Task: estimate the r2SCAN meta-GGA result for a neutral O vacancy in Ba7Ta8O24 [I4/mmm].
Answer: ΔM_tot per vacancy 0.00 μ_B

Q: What does r2SCAN meta-GGA give for a neutral O vacancy in K2BiPaO6 [P4/mmm] (remark: unsure)?
A: The ΔM_tot per vacancy is 0.00 μ_B.

Q: What does r2SCAN+U give for a neutral Ni vacancy in NiSb2O4 [P42/mbc]?
A: The ΔM_tot per vacancy is 2 μ_B.

Task: estimate the r2SCAN meta-GGA result for a neutral Cu vacancy in Zr3Pt2CuIn2Sb [Cm].
Answer: ΔM_tot per vacancy 0.00 μ_B